DFT results

r²SCAN predicts that PtGeTe [P213] has a magnetic moment per formula unit of 0.00 μB.